First-principles data

TiIrRhGa [I-4m2]; GGA-PBEsol; unit cell volume: 111.9 Å³; number of formula units Z: 2; volume per atom: 13.98 Å³
CeGeO₄ [I4₁/amd, no. 141]; r²SCAN; unit cell volume (24 atoms): 325.9 Å³; volume per atom: 13.58 Å³
HfGe₂ [Fddd, no. 70]; GGA-PBEsol; unit cell volume: 413.3 Å³; number of formula units Z: 8
BaScPt2Zn [I-4m2]; r²SCAN; unit cell volume: 222.8 Å³; number of atoms in the cell: 10
HgBi2F8 [C2/m]; HSE; unit cell volume: 364.7 Å³; number of atoms in the cell: 22
matlockite-type CeOCl; PBEsol+U; unit cell volume (6 atoms): 112.4 Å³
Cr12Pd3Rh [Fm-3]; GGA-PBEsol; unit cell volume (Z = 4): 773.6 Å³; volume per atom: 12.09 Å³
Ge5Si3 [P3m1]; GFN1-xTB (tight binding); unit cell volume: 187.0 Å³; number of formula units Z: 1